Q: What does r2SCAN give for AuSn<sub>2</sub>S (space group R-3m, rhombohedral)?
A: The density of states at the Fermi level is 0.39 per eV per atom.

Task: estimate the r2SCAN result for MgNi<sub>2</sub>In<sub>2</sub> (space group P-3m1, trigonal).
Answer: density of states at the Fermi level 0.42 per eV per atom

Task: estimate the r2SCAN result for Mg4RhCu (space group I422).
Answer: density of states at the Fermi level 0.19 per eV per atom

Task: estimate the r2SCAN result for RhAuZn<sub>2</sub> (space group I4/mmm, tetragonal).
Answer: density of states at the Fermi level 0.22 per eV per atom

Q: What does r2SCAN give for BaNiRhZn (space group R3m, rhombohedral)?
A: The density of states at the Fermi level is 0.55 per eV per atom.

Q: What does r2SCAN give for Ba<sub>2</sub>PtIn<sub>3</sub> (space group Cm, monoclinic)?
A: The density of states at the Fermi level is 0.31 per eV per atom.

Task: estimate the r2SCAN result for Nb2Ga5 (space group P4/mbm).
Answer: density of states at the Fermi level 0.36 per eV per atom

Q: What does r2SCAN give for Ca<sub>4</sub>Pt<sub>2</sub>Zn<sub>3</sub> (space group C2/m, monoclinic)?
A: The density of states at the Fermi level is 0.47 per eV per atom.

Q: What does r2SCAN give for Ca2Pt4AlGe3 (space group P-4m2)?
A: The density of states at the Fermi level is 0.54 per eV per atom.

Q: What does r2SCAN give for La<sub>6</sub>Zn<sub>2</sub>Ga (space group Fmmm, orthorhombic)?
A: The density of states at the Fermi level is 0.71 per eV per atom.

Q: What does r²SCAN+rVV10 give for SrGaBi<sub>2</sub> (space group P4/nmm, tetragonal)?
A: The density of states at the Fermi level is 0.31 per eV per atom.

Task: estimate the r²SCAN+rVV10 result for CoSeI (space group Pmmn, orthorhombic).
Answer: density of states at the Fermi level 0.27 per eV per atom